Simulation summary

DFT-r2SCAN gives CaHo6FeNi8Sb8 (F-43m) (remark: 4f moments left out; the magnetic order is undecided) a magnetic moment of 0.00 μB per formula unit.
DFT-r2SCAN predicts that Sr6Mg19Al4 (F-43m) (remark: the magnetic order is undecided) has a magnetic moment of 0.75 μB per formula unit.
DFT-r2SCAN gives Sc3Hf6Ir6PdPt2Bi3Sb6 (P3m1) a magnetic moment of 0.00 μB per formula unit.
DFT-r2SCAN gives Li2MgGa (Fm-3m) a magnetic moment of 0.00 μB per formula unit.
r2SCAN+U+rVV10 gives Mn3F8 (C2/m) a magnetic moment of 0.00 μB per formula unit.
DFT-PBEsol gives Ti4AgC3 (P63/mmc) a magnetic moment of 0.00 μB per formula unit.
r2SCAN+U gives LiAlMo2O8 (R-3) a magnetic moment of 0.00 μB per formula unit.
r2SCANh predicts that beta-Fe2O(PO4) (I41/amd) has a magnetic moment of 0.00 μB per formula unit.
r2SCAN+rVV10 gives Rb2ScNpTe4 (P2/m) a magnetic moment of 0.00 μB per formula unit.
DFT-HSE06 predicts that Be2Si9S20 (I-42m) has a magnetic moment of 0.00 μB per formula unit.
DFT-HSE06 predicts that Mn2FePdNi2 (P4mm) (remark: another spin order may be lower) has a magnetic moment of 13.20 μB per formula unit.
PBE+U gives GdPd2P2 (I4/mmm) (remark: other calculations of this phase find no net moment) a magnetic moment of 7.03 μB per formula unit.
HSEsol predicts that CdAsP (Pna21) has a magnetic moment of 0.00 μB per formula unit.
DFT-r2SCAN gives BaFe2(PO4)2 (C2) a magnetic moment of 0.00 μB per formula unit.
DFT-r2SCAN gives MgAl2H8 (Immm) a magnetic moment of 0.00 μB per formula unit.
DFT-HSE06 gives Ni7Li5 (Pmm2) (remark: another spin order may be lower) a magnetic moment of 4.53 μB per formula unit.